InIr2Mg2RhY3(031) slab [Amm2], terminated by half a plane of Mg, with MgIn beneath by DFT-r2SCAN -> E_vac − EF 3.70 eV